Computed values

Formula  Space group  Functional  Remark  Result
PN2Cl5  P1  r2SCAN+D3(BJ)  -  unit cell volume 214.1 Å³; number of formula units Z 1
Ruddlesden–Popper Sr3V2O7  I4/mmm  r2SCAN  -  unit cell volume 294.4 Å³; number of atoms in the cell 24
La3PdCu3  Imm2  r2SCAN  -  unit cell volume 332.9 Å³; number of atoms in the cell 14
SrZnSnSe4  Pnnm  r2SCAN  -  unit cell volume 795.8 Å³; number of formula units Z 4
r-BS  R-3m  rev-vdW-DF2  -  unit cell volume (hexagonal axes) 163.0 Å³; number of atoms in the cell 12; volume per atom 13.59 Å³
rock-salt NaF  Fm-3m  PBE  -  unit cell volume (8 atoms) 105.0 Å³
ScAg2  I4/mmm  PBEsol  -  unit cell volume 108.0 Å³; number of atoms in the cell 6
Zr3GeO8  I-42m  r2SCAN+rVV10  -  unit cell volume 262.3 Å³; number of formula units Z 2
Mo2AuSe4  Fd-3m  PET-OMat-S (machine-learned potential)  not the ground state  unit cell volume 1290 Å³; number of formula units Z 8
TiCoSn  F-43m  r2SCAN  -  unit cell volume (12 atoms) 208.9 Å³; volume per atom 17.41 Å³
ordered Sr0.5Ca0.5ZnSi  P-3m1  r2SCAN  -  unit cell volume (6 atoms) 134.3 Å³; volume per atom 22.39 Å³
MnNi  P4/mmm  PET-OMat (a learned potential that was trained on PBE), at its own relaxed structure and not DFT's  in space group Pm-3m  unit cell volume 24.70 Å³; number of formula units Z 1; volume per atom 12.35 Å³
Cu6SnPb  Pmm2  optB88-vdW  -  unit cell volume (Z = 1) 130.2 Å³
D03 TaW3  -  rSCAN  -  unit cell volume 260.6 Å³; number of formula units Z 4
NbVWMo  F-43m  r2SCAN  -  unit cell volume (Z = 4) 249.3 Å³
Heusler Ni2NbGa  -  BLYP  -  unit cell volume 224.5 Å³; number of formula units Z 4
CoNiCu2  C2/m  EAM (force field)  -  unit cell volume 183.8 Å³; number of formula units Z 4; volume per atom 11.49 Å³
CaAg2  Imma  HSE06  -  unit cell volume 287.0 Å³; number of atoms in the cell 12
Fe2Mo3O8  P63mc  revPBE+D3  D3 may have made this false  unit cell volume (26 atoms) 287.6 Å³
TiNbO4  Cmmm  WC  -  unit cell volume (12 atoms) 132.7 Å³; volume per atom 11.06 Å³
ordered LiTa0.5Nb0.5O3  R3  optB88-vdW  -  unit cell volume (hexagonal axes) 323.7 Å³; number of atoms in the cell 30
WTaRuNi  Pmmm  PET-OMat-S (machine-learned potential)  -  unit cell volume 58.54 Å³; number of formula units Z 1; volume per atom 14.63 Å³
NaScSe2  P3m1  r2SCAN+rVV10  -  unit cell volume (4 atoms) 100.4 Å³
CsBa2PI2  P-6m2  LDA  -  unit cell volume 242.9 Å³; number of atoms in the cell 6